r2SCAN predicts that Lu2Co3Si in P63/mmc has a total spin moment of 0.00 μB per formula unit.

r2SCAN+SOC predicts that SmTl in Pm3̄m (remark: other calculations of this phase find no net moment) has a total spin moment of 5.80 μB per formula unit.